formula, symmetry, method, shortest bond length from Co to its first coordination sphere [Å], longest center-to-vertex distance in the Co coordination polyhedron [Å]
monoclinic Ti3Co2NiSi3, "Cm, no. 8", r2SCAN, 2.315, 2.584